DFT (r2SCAN) gives Hf<sub>8</sub>Pd<sub>3</sub>Zn (space group P4/mmm, No. 123) an E above hull of 0.0 meV/atom, a cohesive energy of the solid of 5.83 eV per atom, a total DOS at the Fermi energy of 0.55 per eV per atom, an unenhanced Sommerfeld coefficient γ of 15.6 mJ/(mol K²), a volumetric mass density of 12.98 g/cm³ and a formation energy with SOC of -0.443 eV per atom.
DFT (r2SCAN) gives Y<sub>3</sub>S<sub>4</sub> (space group Cmmm, No. 65) an E above hull of 10 meV/atom, a cohesive energy of the solid of 5.83 eV per atom, a total DOS at the Fermi energy of 0.23 per eV per atom, an unenhanced Sommerfeld coefficient γ of 3.85 mJ/(mol K²) and a volumetric mass density of 3.90 g/cm³.
DFT (r2SCAN) predicts that Mg<sub>3</sub>Ga<sub>8</sub> (space group C2/m, No. 12) has an E above hull of 86 meV/atom, a cohesive energy of the solid of 2.58 eV per atom, a total DOS at the Fermi energy of 0.33 per eV per atom, an unenhanced Sommerfeld coefficient γ of 8.6 mJ/(mol K²) and a volumetric mass density of 5.20 g/cm³.
DFT (r2SCAN) predicts that PrIrP (space group I4<sub>1</sub>md, No. 109) (remark: 4f levels left out) has an E above hull of 58 meV/atom, a total DOS at the Fermi energy of 0.56 per eV per atom, an unenhanced Sommerfeld coefficient γ of 3.96 mJ/(mol K²), a volumetric mass density of 9.97 g/cm³ and a formation energy with SOC of -1.268 eV per atom.
DFT (r2SCAN) predicts that Sc<sub>3</sub>TiCo<sub>4</sub> (space group P4/mmm, No. 123) has an E above hull of 3 meV/atom, a cohesive energy of the solid of 4.79 eV per atom, a total DOS at the Fermi energy of 0.36 per eV per atom, an unenhanced Sommerfeld coefficient γ of 6.80 mJ/(mol K²) and a volumetric mass density of 5.83 g/cm³.
r2SCAN+rVV10 gives Ba<sub>2</sub>GaGeTe<sub>5</sub> (space group Cmc2<sub>1</sub>, No. 36) an E above hull of 81 meV/atom, a cohesive energy of the solid of 3.70 eV per atom, a total DOS at the Fermi energy of 0.36 per eV per atom, an unenhanced Sommerfeld coefficient γ of 7.65 mJ/(mol K²), a volumetric mass density of 5.72 g/cm³ and a formation energy with SOC of -1.029 eV per atom.
DFT (r2SCAN) gives Mg<sub>4</sub>GaSn (space group P4/mmm, No. 123) an E above hull of 34 meV/atom, a cohesive energy of the solid of 2.33 eV per atom, a total DOS at the Fermi energy of 0.37 per eV per atom, an unenhanced Sommerfeld coefficient γ of 5.22 mJ/(mol K²), a volumetric mass density of 3.28 g/cm³ and a formation energy with SOC of -0.175 eV per atom.
DFT (r2SCAN) gives Sr<sub>2</sub>La<sub>4</sub>Mg<sub>2</sub>RuO<sub>12</sub> (space group I4/mmm, No. 139) an E above hull of 51 meV/atom, a cohesive energy of the solid of 6.06 eV per atom, a total DOS at the Fermi energy of 0.06 per eV per atom, an unenhanced Sommerfeld coefficient γ of 3.1 mJ/(mol K²) and a volumetric mass density of 6.25 g/cm³.
DFT (r2SCAN) predicts that La2RhAuCd4 (space group Amm2) has an E above hull of 0.0 meV/atom, a cohesive energy of the solid of 3.20 eV per atom, a total DOS at the Fermi energy of 0.42 per eV per atom, an unenhanced Sommerfeld coefficient γ of 7.92 mJ/(mol K²), a volumetric mass density of 9.02 g/cm³ and a formation energy with SOC of -0.581 eV per atom.
DFT (r2SCAN) gives Ra2BiO4 (space group I4/mmm) an E above hull of 0.0 meV/atom, a cohesive energy of the solid of 4.50 eV per atom, a total DOS at the Fermi energy of 0.11 per eV per atom, an unenhanced Sommerfeld coefficient γ of 1.89 mJ/(mol K²), a volumetric mass density of 8.92 g/cm³ and a formation energy with SOC of -2.068 eV per atom.
DFT (r2SCAN) gives La2Sn (space group Pnma) an E above hull of 1 meV/atom, a cohesive energy of the solid of 4.45 eV per atom, a total DOS at the Fermi energy of 0.74 per eV per atom, an unenhanced Sommerfeld coefficient γ of 5.25 mJ/(mol K²), a volumetric mass density of 6.73 g/cm³ and a formation energy with SOC of -0.740 eV per atom.
DFT (r2SCAN) gives Zr2TiIn (space group P4/mmm) an E above hull of 14 meV/atom, a cohesive energy of the solid of 4.87 eV per atom, a total DOS at the Fermi energy of 0.69 per eV per atom, an unenhanced Sommerfeld coefficient γ of 6.52 mJ/(mol K²) and a volumetric mass density of 6.76 g/cm³.
DFT (r2SCAN) gives ScCo<sub>4</sub>Ge<sub>2</sub> (space group P4<sub>2</sub>/mnm, No. 136) an E above hull of 49 meV/atom, a cohesive energy of the solid of 4.68 eV per atom, a total DOS at the Fermi energy of 0.65 per eV per atom, an unenhanced Sommerfeld coefficient γ of 10.78 mJ/(mol K²) and a volumetric mass density of 7.56 g/cm³.
DFT (r2SCAN) predicts that La3YMn4Si4 (space group P4mm, no. 99) has an E above hull of 10 meV/atom, a cohesive energy of the solid of 4.57 eV per atom, a total DOS at the Fermi energy of 0.27 per eV per atom, an unenhanced Sommerfeld coefficient γ of 7.7 mJ/(mol K²) and a volumetric mass density of 5.39 g/cm³.
DFT (r2SCAN) gives La<sub>8</sub>RhGe<sub>5</sub> (space group I-4, No. 82) an E above hull of 37 meV/atom, a cohesive energy of the solid of 4.92 eV per atom, a total DOS at the Fermi energy of 0.40 per eV per atom, an unenhanced Sommerfeld coefficient γ of 13.3 mJ/(mol K²) and a volumetric mass density of 6.42 g/cm³.
DFT (r2SCAN) gives ordered ZnIn<sub>1.5</sub>Ga<sub>3.5</sub> (space group P2/m, No. 10) an E above hull of 104 meV/atom, a cohesive energy of the solid of 2.40 eV per atom, a total DOS at the Fermi energy of 0.37 per eV per atom, an unenhanced Sommerfeld coefficient γ of 5.16 mJ/(mol K²) and a volumetric mass density of 6.57 g/cm³.
r2SCAN+rVV10 gives Bi<sub>4</sub>As<sub>3</sub>S (space group Pm, No. 6) an E above hull of 73 meV/atom, a cohesive energy of the solid of 2.86 eV per atom, a total DOS at the Fermi energy of 0.37 per eV per atom, an unenhanced Sommerfeld coefficient γ of 6.96 mJ/(mol K²), a volumetric mass density of 8.41 g/cm³ and a formation energy with SOC of -0.015 eV per atom.
DFT (r2SCAN) predicts that Sc<sub>2</sub>Cu<sub>2</sub>In (space group P4<sub>2</sub>/mnm, No. 136) has an E above hull of 0.0 meV/atom, a cohesive energy of the solid of 4.07 eV per atom, a total DOS at the Fermi energy of 0.75 per eV per atom, an unenhanced Sommerfeld coefficient γ of 8.85 mJ/(mol K²) and a volumetric mass density of 6.18 g/cm³.
DFT (r2SCAN) gives Ti<sub>2</sub>Ni<sub>2</sub>PdPtAl<sub>2</sub> (space group P-4m2, No. 115) an E above hull of 50 meV/atom, a cohesive energy of the solid of 5.21 eV per atom, a total DOS at the Fermi energy of 0.81 per eV per atom, an unenhanced Sommerfeld coefficient γ of 15.28 mJ/(mol K²), a volumetric mass density of 8.51 g/cm³ and a formation energy with SOC of -0.748 eV per atom.
DFT (r2SCAN) gives BaNi2Bi2 (space group I4/mmm) an E above hull of 140 meV/atom, a cohesive energy of the solid of 3.52 eV per atom, a total DOS at the Fermi energy of 0.56 per eV per atom, an unenhanced Sommerfeld coefficient γ of 6.55 mJ/(mol K²), a volumetric mass density of 8.99 g/cm³ and a formation energy with SOC of -0.306 eV per atom.
r2SCAN+rVV10 gives anti-ReO3-type trisodium nitride (Na3N) an E above hull of 260 meV/atom, a cohesive energy of the solid of 1.86 eV per atom, a total DOS at the Fermi energy of 0.11 per eV per atom, an unenhanced Sommerfeld coefficient γ of 1.04 mJ/(mol K²) and a volumetric mass density of 1.33 g/cm³.
DFT (r2SCAN) gives DyHg<sub>2</sub> (space group P6/mmm, No. 191) an E above hull of 13 meV/atom, a total DOS at the Fermi energy of 0.51 per eV per atom, an unenhanced Sommerfeld coefficient γ of 3.63 mJ/(mol K²), a volumetric mass density of 13.24 g/cm³, a total moment (4f moments not included) of 0.21 μB per formula unit and a formation energy with SOC of -0.523 eV per atom.
DFT (r2SCAN) gives CaAg<sub>4</sub>Si<sub>2</sub> (space group Cmmm, No. 65) an E above hull of 31 meV/atom, a cohesive energy of the solid of 3.46 eV per atom, a total DOS at the Fermi energy of 0.31 per eV per atom, an unenhanced Sommerfeld coefficient γ of 5.11 mJ/(mol K²) and a volumetric mass density of 6.75 g/cm³.
DFT (r2SCAN) predicts that Ni<sub>3</sub>Ir<sub>2</sub>Cu (space group Fddd, No. 70) has an E above hull of 56 meV/atom, a cohesive energy of the solid of 5.31 eV per atom, a total DOS at the Fermi energy of 0.97 per eV per atom, an unenhanced Sommerfeld coefficient γ of 13.80 mJ/(mol K²), a volumetric mass density of 14.31 g/cm³ and a formation energy with SOC of 0.030 eV per atom.